First-principles data

When PdNi3TiZrHfAs4 (Pm, #6) is calculated with r2SCAN meta-GGA (remark: metallic, and in good metals electrons carry most of the heat), the B/G ratio is 2.06, the compressional wave velocity is 5.28 km s⁻¹, the vt is 2.86 km s⁻¹, the Debye sound velocity vD is 3.19 km s⁻¹, the Debye temp. is 378 K and the minimum lattice thermal conductivity is 0.97 W/m-K.